Simulation summary

[HSE06 hybrid DFT] As₂CaCdSr (Cmc2₁, #36): total spin moment = 0.00 μB per formula unit
[DFT (PBE)] FeV₂Zn₃ (P6₃/mmc, #194): total spin moment = 0.00 μB per formula unit
[r2SCAN meta-GGA] B₄CoFe₃Y₄ (P-42m, #111) (remark: the magnetic order is undecided): total spin moment = 5.0 μB per formula unit
[r2SCAN meta-GGA] Al₄Fe₃Mn (I4/mmm, #139): total spin moment = 5.72 μB per formula unit